ordered Cd0.6Hg0.2Zn0.2Se (space group Cm) by GGA-PBEsol → conventional cell volume 540.0 Å³, number of atoms in the cell 20
Y2N (space group P63mc) by PET-OMat-S (machine-learned potential) → conventional cell volume (Z = 2) 126.0 Å³
PbGe3 (space group R-3m) by LDA → conventional cell volume (hexagonal axes) 611.4 Å³, number of atoms in the cell 24
Cs8AgAuBr6 (space group Immm) by r²SCAN → conventional cell volume 1588 Å³, number of atoms in the cell 32
Ir3Zn (space group Imm2) by r²SCAN → conventional cell volume 112.2 Å³, number of formula units Z 2, volume per atom 14.03 Å³
KAgAlGaS4 (space group I-4) by LDA → conventional cell volume 358.5 Å³, number of formula units Z 2
W2Mo2ReC5 (space group P-6m2) by GGA-PBE → conventional cell volume (10 atoms) 103.8 Å³
Cu6TaVS8 (space group P-4m2) by HSE06 → conventional cell volume 336.2 Å³, number of atoms in the cell 16, volume per atom 21.01 Å³